Simulation summary

RbZn₂(SeO₃)₂(OH) in P1̄ was studied in DFT-r2SCAN, where its formation energy per atom equals -1.33 eV atom⁻¹.

Within DFT-HSE06, Ca₂HgNSb in P4/mmm is found to have a formation energy per atom of -0.61 eV atom⁻¹.

Within DFT-r2SCAN, half-Heusler LiCdAs in F-43m is found to have a formation energy per atom of -0.59 eV atom⁻¹.

Y2Ti4Si3N3 in C2/c was studied in DFT-r2SCAN, where its formation energy per atom equals -1.30 eV atom⁻¹.

Eu₄Sb₂O in I4/mmm was studied in r2SCAN+rVV10, where its formation energy per atom equals -1.84 eV atom⁻¹.

V₃WCo₄Ge₄ in Pm was studied in DFT-PBEsol, where its formation energy per atom equals -0.31 eV atom⁻¹.

Cs₄NiPtAs₄ in Amm2 was studied in DFT-r2SCAN, where its formation energy per atom equals -0.60 eV atom⁻¹.

Ta₂TiN₃ in P6₃/mmc was studied in DFT-HSE06, where its formation energy per atom equals -1.16 eV atom⁻¹.

Within r2SCAN+rVV10, KPuSe2 in R-3m is found to have a formation energy per atom of -1.84 eV atom⁻¹.

Within DFT-PBEsol, Cs₂KCdF₆ in C2/m is found to have a formation energy per atom of -2.34 eV atom⁻¹.

CaAs2Se4 in Pc was studied in DFT-r2SCAN, where its formation energy per atom equals -0.71 eV atom⁻¹.

Within r2SCAN+D4, Be₂HgZnSe₄ in P3m1 (remark: doubtful: it includes the strain energy of another functional's geometry) is found to have a formation energy per atom of -0.65 eV atom⁻¹.

Within DFT-r2SCAN, TaCrZn in R3̄m is found to have a formation energy per atom of 0.00 eV atom⁻¹.

WSiC₂ in Pmc2₁ was studied in DFT (LDA) (remark: doubtful: it includes the strain energy of another functional's geometry), where its formation energy per atom equals 0.33 eV atom⁻¹.

Within SCAN, Mg₄CdBeS₆ in P2/m is found to have a formation energy per atom of -1.29 eV atom⁻¹.

Cu₂SiP₂ in I4̄2d was studied in rSCAN (remark: doubtful: it includes the strain energy of another functional's geometry), where its formation energy per atom equals -0.13 eV atom⁻¹.